{"compound": "stannite-type Cu2ZnSiSe4", "method": "DFT (PBEsol)", "unit cell volume [Å³]": 333.0, "number of atoms in the cell": 16, "volume per atom [Å³]": 20.81}
{"compound": "hexagonal CaCdGe", "space_group": "No. 189", "method": "r2SCAN+rVV10", "unit cell volume [Å³]": 203.6, "number of atoms in the cell": 9}
{"compound": "ZnS", "space_group": "P63/mmc", "method": "DFT (PBE)", "unit cell volume [Å³]": 67.29, "number of atoms in the cell": 4}
{"compound": "ZrInAl2", "space_group": "P4/mmm", "method": "vdW-DF2", "unit cell volume [Å³]": 81.32, "number of atoms in the cell": 4}
{"compound": "monoclinic IrPt3Si4", "space_group": "No. 6", "method": "PET-OMat-S (machine-learned potential)", "unit cell volume [Å³]": 120.5, "number of formula units Z": 1, "volume per atom [Å³]": 15.06}
{"compound": "triclinic MnWO4", "space_group": "No. 2", "method": "HSE06 hybrid DFT", "remark": "not the ground state", "unit cell volume [Å³]": 139.3, "number of formula units Z": 2}
{"compound": "tetragonal MgScPd6", "space_group": "No. 123", "method": "MACE-MPA-0 (machine-learned potential)", "unit cell volume [Å³]": 129.5, "number of formula units Z": 1}
{"compound": "PbYCl5", "space_group": "Pna21", "method": "r2SCAN+rVV10", "unit cell volume (Z = 4) [Å³]": 746.2}
{"compound": "trigonal Mg5HgS4Se2", "space_group": "No. 156", "method": "HSE06 hybrid DFT", "unit cell volume (12 atoms) [Å³]": 292.2}
{"compound": "rhombohedral Pb2Si3C5", "space_group": "No. 160", "method": "DFT (PBE)", "unit cell volume (hexagonal axes, Z = 3) [Å³]": 404.6}
{"compound": "MgAgAs-type LuAuSn", "method": "BEEF-vdW", "unit cell volume [Å³]": 302.2, "number of formula units Z": 4}
{"compound": "Ba2TaS4", "space_group": "I4/mmm", "method": "r2SCAN+rVV10", "unit cell volume (Z = 2) [Å³]": 359.8, "volume per atom [Å³]": 25.70}
{"compound": "rhombohedral In2Ga2S3Se", "space_group": "No. 160", "method": "r2SCAN+D3(BJ)", "unit cell volume (hexagonal axes) [Å³]": 593.8, "number of formula units Z": 3}
{"compound": "rhombohedral Mg2Zn3STe4", "space_group": "No. 160", "method": "HISS", "unit cell volume (hexagonal axes) [Å³]": 855.0, "number of formula units Z": 3, "volume per atom [Å³]": 28.50}
{"compound": "BeAg2SnTe4", "space_group": "P1", "method": "DFT (PBEsol)", "unit cell volume [Å³]": 470.4, "number of formula units Z": 2, "volume per atom [Å³]": 29.40}
{"compound": "rhombohedral LaOI", "space_group": "No. 166", "method": "r2SCAN meta-GGA", "unit cell volume (hexagonal axes) [Å³]": 505.8, "number of atoms in the cell": 18}
{"compound": "tetragonal ScCoC2", "space_group": "No. 129", "method": "optB88-vdW", "unit cell volume [Å³]": 81.08, "number of formula units Z": 2, "volume per atom [Å³]": 10.13}
{"compound": "trigonal ScHf3Be4Ge4", "space_group": "No. 164", "method": "DFT (PBEsol)", "unit cell volume [Å³]": 174.6, "number of atoms in the cell": 12}
{"compound": "orthorhombic ZrRuIrAl", "space_group": "No. 44", "method": "r2SCAN meta-GGA", "unit cell volume (8 atoms) [Å³]": 124.0}
{"compound": "monoclinic SrCa5Se6", "space_group": "No. 12", "method": "r2SCAN meta-GGA", "unit cell volume (Z = 2) [Å³]": 646.1, "volume per atom [Å³]": 26.92}
{"compound": "tetragonal CdMg4S4Se", "space_group": "No. 119", "method": "r2SCAN meta-GGA", "unit cell volume [Å³]": 477.9, "number of atoms in the cell": 20}
{"compound": "K2PoI6", "space_group": "P42/m", "method": "r2SCAN+rVV10", "unit cell volume [Å³]": 833.4, "number of formula units Z": 2}
{"compound": "tetragonal Co8TeO10", "space_group": "No. 119", "method": "r2SCAN+U+rVV10", "unit cell volume (Z = 4) [Å³]": 950.8, "volume per atom [Å³]": 12.51}
{"compound": "MgZnTcO4", "space_group": "Imm2", "method": "r2SCAN meta-GGA", "unit cell volume [Å³]": 302.1, "number of atoms in the cell": 28}
{"compound": "cubic Cs2AgGaF6", "space_group": "No. 225", "method": "CHGNet 0.3.0 (machine-learned potential)", "unit cell volume [Å³]": 724.6, "number of atoms in the cell": 40}
{"compound": "orthorhombic K4CuInTe4", "space_group": "No. 23", "method": "r2SCAN+rVV10", "unit cell volume [Å³]": 715.2, "number of atoms in the cell": 20}
{"compound": "rhombohedral SnSi11", "space_group": "No. 146", "method": "PET-OMat-S (machine-learned potential)", "unit cell volume (hexagonal axes, 36 atoms) [Å³]": 772.8}
{"compound": "orthorhombic RbSrBr3", "space_group": "No. 74", "method": "r2SCAN+rVV10", "unit cell volume (Z = 4) [Å³]": 773.8}
{"compound": "orthorhombic Nb2H", "space_group": "No. 21", "method": "SCAN", "unit cell volume [Å³]": 77.62, "number of atoms in the cell": 6, "volume per atom [Å³]": 12.94}
{"compound": "CaFeO2", "space_group": "P-421m", "method": "r2SCAN meta-GGA", "unit cell volume [Å³]": 99.76, "number of formula units Z": 2, "volume per atom [Å³]": 12.47}
{"compound": "tetragonal TaFe6Ga", "space_group": "No. 123", "method": "DFT (PBEsol)", "unit cell volume [Å³]": 95.67, "number of atoms in the cell": 8}
{"compound": "rhombohedral TlPb", "space_group": "No. 166", "method": "SevenNet-0 (machine-learned potential)", "unit cell volume (hexagonal axes, Z = 3) [Å³]": 192.0, "volume per atom [Å³]": 32.00}